Calculated properties

WC gives TiCrNiAl (F-43m, no. 216) (+2.4% uniaxial strain along [001], other dimensions held) a calculated band gap of 0.00 eV.
r2SCAN predicts that La2RhAl3(10-11) surface (P6_3/mmc, no. 194) (terminated by a half layer of Rh over 2 Al) has a work function Φ of 3.30 eV.
PBEsol+DMFT at 600 K with a fixed double counting predicts that Zr3Ti3Cr6Ge5Si (P-62m, no. 189) (double counting: fixed, bands: pbesol, kelvin: 600) has a share of the density of states projected onto magnetic ions at the poorer gap edge in dynamical mean-field theory (0 if there is no gap or a wide band sets it) of 0.00 %.
r2SCAN+rVV10 shifted to the HSE06 gap predicts that Na3Sc3USe8 (R-3m, no. 166) has a calculated optical absorption onset relative to Eg of 0.03 eV, an absorption threshold for vertical transitions at α = 10 μm⁻¹ of 3.72 eV, a direct absorption coefficient at 589 nm of 0.00 per μm and a photovoltaic efficiency limit of a 0.5 μm film from direct optical transitions of 17.8 %.